Simulation summary

r²SCAN predicts that BaSr2LaIn4 (R-3m) has a real permittivity ε′ at 633 nm of -8.9 and an ε″(633 nm) of 21. r2SCAN+U+rVV10 predicts that MnBr$_{2}$ (manganese dibromide) (No. 166) has a magnetic moment per atom of 0.0 μB/atom.